Calculations on Cu2TlBSe4 [#82] with SG4 yield an energy of formation of -0.11 eV per atom.